Computed values

crystal  symmetry  case  method  result
hexagonal AgCuAl2O4  P-6m2  Cu antisite on the Ag site, under the most favorable growth conditions for the defect  r2SCAN with HSE06 band edges  energy of defect formation with the Fermi level at the gap centre -0.02 eV
RbK(BH4)2  R-3m  -  r²SCAN  mean Rb on-site force constant 31 N/m; mean K on-site force constant 31 N/m; mean B on-site force constant 485 N/m; mean H on-site force constant 137 N/m